First-principles data

formula, symmetry, theory, result
Sr5Se4S, I4/mmm, r²SCAN+rVV10, rms displacement along one axis at 298 K (Sr) 0.095 Å; rms displacement along one axis at 298 K (Se) 0.093 Å; rms displacement along one axis at 298 K (S) 0.098 Å
AsLiO4Rb2, Cmc21, r2SCAN, rms displacement along one axis at 298 K (Rb) 0.139 Å; rms displacement along one axis at 298 K (Li) 0.129 Å; rms displacement along one axis at 298 K (As) 0.104 Å; rms displacement along one axis at 298 K (O) 0.139 Å
BaCaF7Ga, P2/c, r2SCAN, rms displacement along one axis at 298 K (Ba) 0.100 Å; rms displacement along one axis at 298 K (Ca) 0.087 Å; rms displacement along one axis at 298 K (Ga) 0.082 Å; rms displacement along one axis at 298 K (F) 0.118 Å
Li5N4Re, Pmmn, r2SCAN, rms displacement along one axis at 298 K (Li) 0.109 Å; rms displacement along one axis at 298 K (Re) 0.061 Å; rms displacement along one axis at 298 K (N) 0.082 Å